First-principles data

Ti3Nb2Mn6Zn (P-3m1) | r2SCAN meta-GGA | enthalpy of formation: -0.1 eV per atom
Ag$_3$ZnCu$_2$Y$_6$ (I4mm) | HSE06 hybrid DFT | enthalpy of formation: -0.3 eV per atom
Cu$_3$La$_5$ (P4/mmm) | r2SCAN meta-GGA | enthalpy of formation: -0.1 eV per atom
FeIrGa (P-62m) | r2SCAN meta-GGA | enthalpy of formation: -0.3 eV per atom